B2 AlNi by EAM (force field) -> unit-cell volume (2 atoms) 22.71 Å³